Computed values

According to r2SCAN meta-GGA, SrMnNiP2 (I-4m2) has a mean Bader charge (Sr) of 1.44 e, a mean Bader charge (Mn) of 0.81 e, a mean Bader charge (Ni) of 0.05 e and a mean Bader charge (P) of -1.15 e. At the r2SCAN meta-GGA level, YMg2Ge2 (I4/mmm) (remark: metallic, and in good metals electrons carry most of the heat) shows a bulk over shear modulus of 2.70, a longitudinal sound speed of 4.74 km/s, a transverse sound speed of 2.36 km/s, a mean sound speed of 2.65 km/s, a Debye temperature of 286 K and a minimum lattice thermal conductivity of 0.69 W/(m K). According to r2SCAN meta-GGA, NpZn3P3 (P6_3/mmc) has a colour CIELAB (L*) of 66, a colour CIELAB (a*) of 0.00, a colour CIELAB (b*) of -6 and a colour CIELAB (C*) of 6. At the r²SCAN with HSE06 band edges level, interstitial lithium (Li_i) in Zn3O(SO4)2 (P2_1/m) (optimal growth conditions for forming the defect) (remark: further charges may be stable) shows a formation energy with Fermi level at valence band top (charge +1) of -2.16 eV and a formation energy with Fermi level at valence band top (charge 0) of 2.92 eV.